formula; space group; functional; result
Sc2AlSi2; P4/mbm; SG4; "unit cell volume 170.1 Å³; number of atoms in the cell 10"
ZrTe2; P63mc; r2SCAN+D4; "cell volume 193.1 Å³; number of formula units Z 2"
PtCoO2 delafossite; -; HISS; "unit cell volume (hexagonal axes) 120.9 Å³; number of formula units Z 3"
Cd3Cu3S2Se4; P-3m1; PET-OMat-S (machine-learned potential); "unit-cell volume 231.2 Å³; number of formula units Z 1"
BaAu5Si2; Pnma; DFT (r2SCAN); cell volume V (32 atoms) 670.4 Å³
Zr3S5Te; P3m1; vdW-DF3-opt1; "unit-cell volume (Z = 1) 209.0 Å³; volume per atom 23.23 Å³"
In2Ga3Al2As7; R3m; hybrid DFT (HSE06); "cell volume V (hexagonal axes) 1025 Å³; number of formula units Z 3; volume per atom 24.40 Å³"
In6AsP2Sb3; C2/m; r2SCAN+SOC; "volume of the conventional unit cell 594.1 Å³; number of formula units Z 2"
A15 Nb3Sb; -; SCAN; "conventional cell volume 148.1 Å³; number of formula units Z 2"
CsNaCdTe2; I-4m2; r2SCAN+rVV10; cell volume (Z = 2) 356.0 Å³
L12 NbZn3; Pm-3m; DFT (PBEsol); volume of the conventional unit cell (4 atoms) 58.28 Å³
ScPS2Se2; C2; DFT (LDA); "unit cell volume 273.5 Å³; number of atoms in the cell 12"
BaSr2La4O9; R3; DFT (r2SCAN); "cell volume V (hexagonal axes) 908.9 Å³; number of formula units Z 3"
Li9NS3; Pm-3m; MACE-MPA-0+D3(BJ) (machine-learned potential); "unit cell volume 152.4 Å³; number of formula units Z 1; volume per atom 11.72 Å³"
Cu2Al3GaO8; R-3m; DFT (PBEsol); "volume of the unit cell (hexagonal axes) 404.5 Å³; number of formula units Z 3"
Co3Ni2Si10; C2/m; GFN1-xTB (tight binding); "unit-cell volume 421.6 Å³; number of formula units Z 2"
SrTl; Pm-3m; DFT (r2SCAN); conventional cell volume (2 atoms) 67.31 Å³
YAlN2; P-3m1; DFT (PBEsol); unit cell volume (Z = 3) 135.6 Å³
Ba3CaTe3Se; Amm2; DFT (PBEsol); unit cell volume (16 atoms) 602.4 Å³
ZrScRu2Co4C2; I4/mmm; hybrid DFT (HSE06); "volume of the conventional unit cell 240.3 Å³; number of formula units Z 2; volume per atom 12.01 Å³"
Cu3Cr4S8; R3m; DFT (r2SCAN); unit-cell volume (hexagonal axes, Z = 3) 765.9 Å³
NaCl-type KI; -; optB88-vdW; unit-cell volume (8 atoms) 339.9 Å³
KCuS; P4/nmm; r2SCAN+rVV10; "unit cell volume 118.9 Å³; number of formula units Z 2"
BaRuNiGe2; I-4m2; hybrid DFT (HSE06); "unit-cell volume (10 atoms) 205.6 Å³; volume per atom 20.56 Å³"